{"compound": "MgHgTe2", "space_group": "#160", "method": "an optimally tuned hybrid (PBE-based, with a spin-orbit correction)", "offset of the lowest direct gap above the band gap, calculated with the optimally tuned hybrid [eV]": 0.00}